{"formula": "La10Se19", "sg": "No. 86", "case": "point defect P_Se, site 8g at 0.07 0.61 0.75, in the growth that favours it most", "xc": "r2SCAN+rVV10 with HSE06 band edges", "remark": "further charges may be stable", "E_form (E_F at midgap) [eV]": 0.17}
{"formula": "Al4IrLaSi2", "sg": "No. 123", "xc": "r²SCAN", "real part ε_1 of the complex permittivity for 633 nm light": 3.1, "imaginary part of the dielectric function at 633 nm": 25}
{"formula": "Fr3Co2Cl8", "sg": "R-3m", "xc": "r2SCAN+U+rVV10", "V_zz(Co) [×10²¹ V/m²]": 7.86, "Co quadrupolar asymmetry parameter η_Q": 0.10, "unsigned quadrupole coupling constant (QCC) of Co [MHz]": 79.9, "maximum cobalt nuclear quadrupole resonance (NQR) frequency [MHz]": 17.1}
{"formula": "PbLi2GeO4", "sg": "No. 121", "xc": "Boltzmann equation in the hybrid HSE06", "mean ratio of phonon linewidth to phonon frequency at 300 K from the Boltzmann equation with HSE06 force constants [%]": 8.09}
{"formula": "tetragonal Ni2BaAs2 (001)", "case": "a half-occupied layer of Ba termination above As", "xc": "r²SCAN", "outward relaxation of surface Ba atoms relative to the slab center [Å]": -0.41}
{"formula": "RbSbB2O6", "sg": "No. 31", "xc": "r²SCAN", "band gap E_g neglecting spin-orbit coupling (r2SCAN) [eV]": 3.70}
{"formula": "GaCuAg", "sg": "No. 187", "xc": "SevenNet-0 (machine-learned potential)", "remark": "without LO-TO splitting", "highest Γ-point phonon frequency [cm-1]": 169}
{"formula": "CuAl5", "sg": "P4/mmm", "xc": "r²SCAN", "V_zz(Cu) [×10²¹ V/m²]": 0.52, "Cu quadrupolar asymmetry parameter η_Q": 0.00, "unsigned quadrupole coupling constant (QCC) of Cu [MHz]": 2.79, "maximum copper nuclear quadrupole resonance (NQR) frequency [MHz]": 1.39}